DFT results

| Formula | Space group | Method | Remark | Result |
|---|---|---|---|---|
| CoNi3Al8 | Pm-3m | PET-OMat-S (machine-learned potential) | - | conventional cell volume 182.3 Å³; number of formula units Z 1; volume per atom 15.19 Å³ |
| TiZn2Ge | P4/mmm | SCAN+rVV10 | - | unit cell volume 57.49 Å³; number of formula units Z 1 |
| MnFe2Si3 | Cmmm | DFT-HSE06 | doubtful | unit cell volume (12 atoms) 167.1 Å³ |
| Mg5Ni2Fe5O7 | P4/mmm | DFT-r2SCAN | - | unit-cell volume 189.2 Å³; number of atoms in the cell 19 |
| SrAuAs | P6_3/mmc | DFT-PBE | - | volume of the unit cell 152.6 Å³; number of formula units Z 2; volume per atom 25.43 Å³ |
| Sc4AgNi2Hg | R-3m | HISS | - | cell volume V (hexagonal axes) 439.8 Å³; number of formula units Z 3 |
| AuCu3-type LaPd3 | - | AM05 | - | unit-cell volume 71.34 Å³; number of atoms in the cell 4 |
| Zr2Te2I | P-3m1 | r²SCAN+D4 | - | volume of the unit cell (10 atoms) 283.4 Å³ |
| Cs3Ag2PdBr9 | P-3m1 | r²SCAN+rVV10 | - | cell volume 455.7 Å³; number of atoms in the cell 15; volume per atom 30.38 Å³ |
| CsCl-type IrGa | Pm-3m | DFT-r2SCAN | - | conventional cell volume 27.72 Å³; number of formula units Z 1; volume per atom 13.86 Å³ |
| Ru3Pt | Pm-3m | PET-OMAD-S (machine-learned potential) | - | unit cell volume 54.82 Å³; number of formula units Z 1 |
| alpha-FeP4 | P21/c | PBE0 | - | cell volume V 427.5 Å³; number of formula units Z 6 |
| CsRb2Sn3Br9 | P-3m1 | DFT-PBE | - | unit cell volume (Z = 1) 609.5 Å³; volume per atom 40.63 Å³ |
| CoTe2 | P63/mmc | rev-vdW-DF2 | - | volume of the unit cell 138.8 Å³; number of atoms in the cell 6; volume per atom 23.13 Å³ |
| Sr2FeMoO6 | I4/m | MACE-MPA-0 (machine-learned potential) | - | volume of the conventional unit cell 258.0 Å³; number of atoms in the cell 20 |
| NiAs-type NiTe | P63/mmc | DFT-PBEsol | - | unit cell volume (Z = 2) 70.76 Å³ |
| Li2PaBr6 | P-31m | r²SCAN+rVV10 | - | volume of the conventional unit cell 251.9 Å³; number of formula units Z 1 |
| Lu2NO | R-3m | DFT-HSE06 | - | unit-cell volume (hexagonal axes, 12 atoms) 156.9 Å³ |
| CoPd5GeSi2 | Amm2 | SOGGA11 | - | unit cell volume (18 atoms) 262.6 Å³; volume per atom 14.59 Å³ |
| Ta2TiNi | P4mm | DFT-PBEsol | - | cell volume V 62.04 Å³; number of atoms in the cell 4 |
| AgMg2GaTe4 | I-42m | r²SCAN+rVV10 | - | volume of the conventional unit cell 508.3 Å³; number of formula units Z 2; volume per atom 31.77 Å³ |
| Ca3Co3Fe2O12 | Ia-3d | r²SCAN+U | - | unit cell volume (Z = 8) 1874 Å³; volume per atom 11.71 Å³ |
| Ba6SbB3S12 | P2_1/c | DFT (LDA) | - | unit cell volume 2086 Å³; number of formula units Z 4 |
| SbAs3Te6 | P2_1/m | r²SCAN+rVV10 | - | cell volume V (20 atoms) 626.0 Å³ |